With LDA, we obtain for Ti4NbOs2Cu [#123] a net magnetic moment of 0.00 μB/formula unit.

Calculations on Mg2Cd3Pb4 [#67] with r²SCAN yield a net magnetic moment of 0.00 μB/formula unit.

Calculations on TiNb13ReB30 [#187] with r²SCAN yield a net magnetic moment of 0.00 μB/formula unit.

Calculations on La2Bi4O6Te3 [#12] with r2SCAN+D4 yield a net magnetic moment of 0.00 μB/formula unit.

Calculations on Os2TaAl [Fm-3m] with r²SCAN yield a net magnetic moment of 0.00 μB/formula unit.

Calculations on HfInB [#187] with r2SCAN+rVV10 yield a net magnetic moment of 0.00 μB/formula unit.

With r²SCAN, we obtain for MnNi8Zn3N3 [#123] a net magnetic moment of 0.00 μB/formula unit.

With r2SCAN+rVV10, we obtain for MgCu2-type ZrFe2 a net magnetic moment of 3.38 μB/formula unit.

Calculations on Ba2Bi2Se2S3 [#38] with r2SCAN+rVV10 yield a net magnetic moment of 0.00 μB/formula unit.

Calculations on RbV3O8 [#11] with PBE+U yield a net magnetic moment of 0.00 μB/formula unit.

Calculations on Fe2RhPd [#123] with PBE (remark: not the ground state) yield a net magnetic moment of 6.77 μB/formula unit.

With r²SCAN, we obtain for ZnBe2N2 [I-4m2] a net magnetic moment of 0.00 μB/formula unit.

With r²SCAN, we obtain for Co4Al3Ge [Pmmm] (remark: other calculations of this phase find no net moment) a net magnetic moment of 1.82 μB/formula unit.

With r²SCAN, we obtain for Ti2Nb4CN5 [#156] (remark: another spin order may be lower) a net magnetic moment of 1.61 μB/formula unit.

With r²SCAN, we obtain for ZnAlSbTe [#160] a net magnetic moment of 0.00 μB/formula unit.

With r²SCAN, we obtain for Pt2In3 [#164] a net magnetic moment of 0.00 μB/formula unit.